Calculated properties

* Bi3AsSe3Te3 [R3m]: GFN1-xTB (tight binding) conventional cell volume (hexagonal axes) 796.8 Å³, number of formula units Z 3
* ZnBr2 [I41/acd]: r2SCAN+rVV10 conventional cell volume (Z = 32) 2742 Å³
* BaTl2O4 [Cmcm]: PET-OMAD-S (machine-learned potential) conventional cell volume (Z = 4) 436.6 Å³
* ordered AlP0.75As0.25 [Amm2]: PBEsol+D3(BJ) conventional cell volume (16 atoms) 329.7 Å³
* PuGe3 [Pm-3m]: GGA-PBEsol (remark: not the ground state) conventional cell volume (4 atoms) 73.10 Å³
* ScRhH3 [Cmcm]: r²SCAN conventional cell volume 173.8 Å³, number of formula units Z 4
* La3AuN3 [P4/mmm]: MACE-MPA-0 (machine-learned potential) conventional cell volume (7 atoms) 129.9 Å³, volume per atom 18.56 Å³
* PrMnCo4 [F-43m]: r²SCAN conventional cell volume 352.1 Å³, number of formula units Z 4